Calculated properties

formula, space group, theory, result
Mg2Pd5GeSi2, P4/mbm, r²SCAN, unit cell volume (20 atoms) 313.6 Å³
TaV5C4Si2, P-3m1, PET-OMat-S (machine-learned potential), unit cell volume 132.5 Å³; number of formula units Z 1